When ScGe(010) with a ScSi(010) overlayer, lattice match 3 is calculated with r²SCAN+rVV10, the work of separation (WoS) is 2.61 J/m2, the smallest cross-interface atomic separation is 2.73 angstrom and the contact potential difference (CPD) is -0.160 eV. We ran r²SCAN+rVV10 on ZnSe(111)A with a Ti4O5(100) overlayer (remark: this method failed a lab check: work of separation) and found that its work of separation (WoS) is 1.54 J/m2. We ran r²SCAN+rVV10 on a film of Ag(111) on anatase-structured TiO2(001) (remark: this method failed a lab check: a work of adhesion's change between two substrates) and found that its interfacial cleavage energy is 0.720 J/m2, its work of adhesion (capped at twice the metal surface energy) is 0.724 J/m2 and its contact angle (CA) is 115 degrees. We ran r²SCAN+rVV10 on AlTaO4(010) with a Ni2In3(01-11) overlayer (remark: this method failed a lab check: work of separation) and found that its work of separation (WoS) is 0.761 J/m2. When LiF(100) with a SrBi2Ta2O9(100) overlayer is calculated with r²SCAN+rVV10, the work of separation (WoS) is 0.59 J/m2, the smallest cross-interface atomic separation is 1.96 angstrom and the dipole potential step across the interface is 1.23 eV. We ran r²SCAN+rVV10 on P21/m Ir4Si5(10-1) on Im-3m W(100), fit 2 and found that its work of separation (WoS) is 4.64 J/m2, its smallest cross-interface atomic separation is 2.40 angstrom and its contact potential difference (CPD) is 0.442 eV. When Pb(111) on TaSi2(10−11) (C40 structure) is calculated with r²SCAN+rVV10, the interfacial cleavage energy is 1.43 J/m2, the work of adhesion (capped at twice the metal surface energy) is 0.93 J/m2, the contact angle (CA) is 0 degrees and the interfacial distance is 1.92 angstrom. We ran r²SCAN+rVV10 on Rh(001) on HfO2(−111) (baddeleyite structure) (remark: this method failed a lab check: a work of adhesion's change between two substrates) and found that its interfacial cleavage energy is 1.63 J/m2, its work of adhesion (capped at twice the metal surface energy) is 1.63 J/m2 and its contact angle (CA) is 118 degrees. When Cr3C(010) with a Hf2S(0001) overlayer is calculated with r²SCAN+rVV10, the work of separation (WoS) is 4.94 J/m2, the smallest cross-interface atomic separation is 2.43 angstrom and the contact potential difference (CPD) is -0.334 eV. We ran r²SCAN+rVV10 on rhombohedral InSe(0001) with a Ti(0001) overlayer (remark: this method failed a lab check: work of separation) and found that its work of separation (WoS) is 2.30 J/m2. When CuAl(001) with a hexagonal YSi2(10-10) overlayer is calculated with r²SCAN+rVV10, the work of separation (WoS) is 3.09 J/m2, the smallest cross-interface atomic separation is 2.34 angstrom and the contact potential difference (CPD) is 0.07 eV. We ran r²SCAN+rVV10 on Nb2O5(100) with a SnO2(100) overlayer, lattice match 3 and found that its work of separation (WoS) is 1.64 J/m2, its smallest cross-interface atomic separation is 1.90 angstrom and its dipole potential step across the interface is -0.0820 eV. When cubic TaN(100) with a PrHg(100) overlayer is calculated with r²SCAN+rVV10, the work of separation (WoS) is 2.12 J/m2, the smallest cross-interface atomic separation is 2.39 angstrom and the contact potential difference (CPD) is -0.0458 eV. When CdTe(110) with a Ni3Sn4(001) overlayer is calculated with r²SCAN+rVV10 (remark: this method failed a lab check: work of separation), the work of separation (WoS) is 0.73 J/m2. When 4H SiC(0001)A on Imma Zn2SnO4(101) [spinel (111)] is calculated with r²SCAN+rVV10, the work of separation (WoS) is 5.13 J/m2 and the smallest cross-interface atomic separation is 1.71 angstrom.